Computed values

formula; space group; case; theory; remark; result; lab value
V2Sn; #139; -; r²SCAN; -; "energy above hull 0.0 meV/atom; cohesive energy 4.37 eV/atom; density 7.43 g/cm³; formation energy with spin-orbit coupling -0.169 eV/atom"; -
AgGe2TeSe2; #36; -; r2SCAN+rVV10; -; "wavelength (dip in reflectance) 700 nm; reflectance (dip in reflectance) 21 %"; -
orthorhombic CaPtO3(110)/cubic ZnTe(110) junction; -; -; r2SCAN+rVV10; -; "work of separation 1.30 J/m²; shortest distance across 1.88 Å; interface dipole 0.51 eV"; -
C7H4Ag3O5P; #14; -; r2SCAN+rVV10; -; "nearest neighbours (H–C) 1.08 Å; nearest neighbours (C–O) 1.27 Å; nearest neighbours (C–C) 1.39 Å; nearest neighbours (P–O) 1.53 Å; nearest neighbours (Ag–O) 2.25 Å"; -
Co7Pd; #187; -; r²SCAN; -; "magnetisation 1.69 T; spin polarisation at Fermi level -69 %"; -
NaAuSe2; #14; -; r2SCAN shifted to the HSE06 gap; -; "refractive index at long wavelengths 3.00; electronic permittivity 9.02; refractive index at 589 nm 3.60; birefringence at long wavelengths 0.340; birefringence at 589 nm 0.785; onset of direct absorption at 1 per μm 1.80 eV"; -
Nb2GaN; #194; -; r²SCAN; -; "electrons per atom (filled shells, N 2p) 4.0; band centre from the Fermi level (filled shells, N 2p) -6.04 eV"; -
Gd2S3-type Y2O3; Pnma; Cl on O's site, site 4c at 0.03 0.25 0.39, in the growth that favours it most; r2SCAN with HSE06 band edges; -; formation energy with Fermi level in mid gap 0.45 eV; -
Ag4Au5Al; #123; -; r²SCAN; -; states at the Fermi level 0.24 per eV per atom; -
Hf3W; Immm; on the lattice of Ta3W; GGA-PBEsol; -; bulk modulus 213 GPa; -
Ta3Cr; #123; -; r²SCAN; -; resistivity times mean free path along worst axis 12.3 ×10⁻¹⁶ Ω m²; -
trigonal Sm2O2S(01-11) grown on orthorhombic MoO3(100); -; -; r2SCAN+rVV10 with HSE06 band edges; 4f levels left out; "valence offset (film less substrate) 2.82 eV; conduction offset (film less substrate) 3.55 eV"; -
Sc4Pd2AuGa; #166; -; r²SCAN; -; "nearest neighbours (Sc–Pd) 2.78 Å; nearest neighbours (Sc–Au) 2.88 Å; nearest neighbours (Sc–Ga) 2.89 Å"; -
monazite-type lanthanum arsenate; -; -; r²SCAN; -; "bulk over shear modulus 2.25; longitudinal sound speed 5.53 km/s; transverse sound speed 2.92 km/s; mean sound speed 3.26 km/s; Debye temperature 404 K; minimum lattice thermal conductivity 1.1 W/(m K)"; -
antimonselite (antimony triselenide); -; substitutional F impurity at the Se site, 4c position, (x, y, z) = (0.37, 0.25, 0.55), growth chemical potentials minimizing the defect's E_form; r2SCAN+rVV10 with HSE06 band edges; further charges may be stable; "formation energy with Fermi level at valence band top (charge +1) -0.19 eV; formation energy with Fermi level at valence band top (charge 0) 0.90 eV; formation energy with Fermi level at valence band top (charge -1) 1.83 eV"; -
RuPd3As2; #72; -; r²SCAN; -; "electrons per atom (filled shells, As 4p) 3.4; band centre from the Fermi level (filled shells, As 4p) -4.85 eV"; -
In2GeSe4; #15; -; HSE; -; "calculated least direct gap 0.46 eV; calculated band gap with spin-orbit coupling 0.16 eV"; -
R3m MoS2(0001) on P-4m2 InGaP2(112) [zincblende (110)]; -; -; r2SCAN+rVV10 with HSE06 band edges; -; "valence offset (film less substrate) -0.18 eV; conduction offset (film less substrate) -0.55 eV"; -
Ca2Nb2O7; Cmc21; holes; r2SCAN+SOC; -; "Seebeck coefficient at 600 K (doping 1e+18 per cm³) 747 μV/K; Seebeck coefficient at 600 K (doping 1e+19 per cm³) 549 μV/K; Seebeck coefficient at 600 K (doping 1e+20 per cm³) 351 μV/K; Seebeck coefficient at 600 K (doping 1e+21 per cm³) 158 μV/K"; -
CaAu2; #194; -; r²SCAN; -; "shear modulus 12.6 GPa; Young's modulus 35.7 GPa; Poisson ratio 0.41; density 10.6 g/cm³; hydrostatic bulk modulus 60.6 GPa; universal anisotropy index 5.2"; -
MgGeP2 (magnesium germanium phosphide); #115; -; HSE; -; "calculated least direct gap 1.05 eV; calculated band gap with spin-orbit coupling 1.02 eV"; MgGeP2 (sphalerite, F-43m): band gap = 2.0 eV
TaPt4S7Se3; #156; -; r2SCAN+D3(BJ); -; volume 20 Å³ per atom; -
SrYSi2; #38; -; r²SCAN; -; "states at the Fermi level per eV per atom of its element (Sr 4d) 0.46; states at the Fermi level per eV per atom of its element (Y 4d) 0.80; states at the Fermi level per eV per atom of its element (Si 3p) 0.16"; -
Cu2CdSiTe2S2; #5; -; HSE; -; "electronic permittivity 7.45; lowest optical vibration at Γ 54 cm⁻¹; highest vibration at Γ, with the longitudinal shift 506 cm⁻¹"; -